Simulation summary

Formula  Symmetry  Functional  Result
CaIn3  Pm-3m  MS2  cell volume V (Z = 1) 101.1 Å³; volume per atom 25.28 Å³
AlCuNb  Imma  DFT (PBEsol)  unit cell volume (Z = 4) 171.4 Å³
Au4Pt  Cmmm  r2SCAN meta-GGA  volume of the conventional unit cell (Z = 2) 175.3 Å³
TiSnS3Se  Pm  r2SCAN+D3(BJ)  unit cell volume 132.7 Å³; number of atoms in the cell 6